Formula	Space group	Method	Remark	Result
iron aluminum gallium fluoride (Fe2AlGaF10)	C2/m, No. 12	DFT-r2SCAN	another spin order may be lower	net moment per formula unit 8.00 μB
chromium vanadium telluride (Cr2VTe4)	C2/m, No. 12	DFT-r2SCAN	-	net moment m per formula unit 9.00 μB